ZrTaNbRu3 (P4mm)
functional: MACE-MPA-0 (machine-learned potential)
bulk modulus: 195 GPa